Simulation summary

r2SCAN+rVV10 with HSE06 band edges predicts that Au(001) deposited on antifluorite-structured Li₂O(110) has an n-type SBH of 4.18 eV.